First-principles data

Compound & Space group & Theory & Remark & Result \\
\hline
CsCl-type LaMg & - & PBE+D3(BJ) & - & cell volume 59.20 Å³; number of formula units Z 1 \\
CsRbSe2 & P-62m & r2SCAN+rVV10 & - & cell volume 493.0 Å³; number of formula units Z 3 \\
Y3MgZnGa & Cm & PBEsol & - & cell volume (Z = 2) 277.0 Å³ \\
C$_{12}$H$_{10}$O$_{4}$PbS$_{2}$ & C2/c & r2SCAN+rVV10 & - & cell volume (Z = 4) 1281 Å³ \\
Th$_{4}$N$_{2}$Bi$_{2}$SO & C222 & MACE-MPA-0 (machine-learned potential) & - & cell volume 462.3 Å³; number of atoms in the cell 20 \\
NbS$_{2}$ & P$\bar{3}$m1 & rev-vdW-DF2 & - & cell volume (3 atoms) 57.44 Å³; volume per atom 19.15 Å³ \\
BaPb3 & R-3m & r2SCAN & - & cell volume (hexagonal axes) 1235 Å³; number of atoms in the cell 36 \\
K2ZrGe2O7 & C2/c & HSE06 & - & cell volume 703.7 Å³; number of formula units Z 4; volume per atom 14.66 Å³ \\
NiReTa$_{4}$C$_{4}$ & P4/nmm & r2SCAN & - & cell volume (20 atoms) 229.4 Å³; volume per atom 11.47 Å³ \\
MgCu$_{2}$SiTe$_{4}$ & I$\bar{4}$2m & r2SCAN+rVV10 & - & cell volume (16 atoms) 438.9 Å³ \\
AuSrO$_{2}$ & P4/mmm & optPBE-vdW & - & cell volume 62.70 Å³; number of atoms in the cell 4 \\
SnRhMnTi & F$\bar{4}$3m & mBEEF & - & cell volume 232.3 Å³; number of formula units Z 4; volume per atom 14.52 Å³ \\
HfCs$_{2}$F$_{4}$I$_{2}$ & I4/mmm & LDA & - & cell volume 537.7 Å³; number of atoms in the cell 18 \\
AlGa$_{4}$As$_{5}$ & I$\bar{4}$ & r2SCAN & - & cell volume 455.6 Å³; number of formula units Z 2 \\
ErCoGa2 & Cmcm & r2SCAN & - & cell volume 265.8 Å³; number of atoms in the cell 16 \\
TaNbC2 & P-6m2 & r2SCAN & - & cell volume (4 atoms) 46.20 Å³ \\
Sn$_{3}$V & I4/mmm & r2SCAN & - & cell volume (8 atoms) 185.8 Å³ \\
GaPt$_{2}$PdSc$_{4}$ & R$\bar{3}$m & SevenNet-0 (machine-learned potential) & - & cell volume (hexagonal axes) 441.4 Å³; number of atoms in the cell 24; volume per atom 18.39 Å³ \\
Be$_{3}$Ba$_{3}$As$_{2}$PH$_{3}$ & R3 & PET-OMAD-S (machine-learned potential) & - & cell volume (hexagonal axes, Z = 3) 630.4 Å³; volume per atom 17.51 Å³ \\
Zn$_{2}$SSe & P3m1 & rev-vdW-DF2 & - & cell volume 285.7 Å³; number of atoms in the cell 12 \\
HgV$_{8}$ & I4/mmm & r2SCAN & - & cell volume (18 atoms) 253.3 Å³; volume per atom 14.07 Å³ \\
Lu4As3P & Pm-3m & PBE & doubtful & cell volume 181.1 Å³; number of formula units Z 1 \\
Pb$_{2}$CGe & P6$_{3}$mc & MACE-MPA-0 (machine-learned potential) & - & cell volume 200.3 Å³; number of atoms in the cell 8; volume per atom 25.03 Å³ \\
PdCo$_{2}$Fe & P4mm & PBE & - & cell volume (4 atoms) 49.45 Å³ \\
Ir$_{2}$CaBa$_{3}$O$_{9}$ & P$\bar{3}$m1 & r2SCAN & - & cell volume (15 atoms) 210.6 Å³ \\
Sr$_{4}$Sb$_{2}$Se & I4/mmm & HSE06 & - & cell volume 546.2 Å³; number of atoms in the cell 14 \\
TiZrPb$_{2}$O$_{6}$ & P4/mmm & SevenNet-0 (machine-learned potential) & - & cell volume (10 atoms) 138.0 Å³; volume per atom 13.80 Å³ \\
SnSi$_{4}$C & Cm & HSE06 & - & cell volume (12 atoms) 222.9 Å³ \\
AlCdAgTe$_{3}$ & C222 & r2SCANh & - & cell volume 768.7 Å³; number of atoms in the cell 24; volume per atom 32.03 Å³ \\
Hg2Mg3Se3Te2 & Cm & r2SCAN & - & cell volume (20 atoms) 602.5 Å³ \\
CoTi$_{2}$Y & P2$_{1}$/m & PBEsol & - & cell volume (Z = 2) 142.6 Å³ \\
TiTa$_{2}$Zr$_{2}$Se$_{10}$ & P3m1 & rev-vdW-DF2 & - & cell volume 343.8 Å³; number of formula units Z 1 \\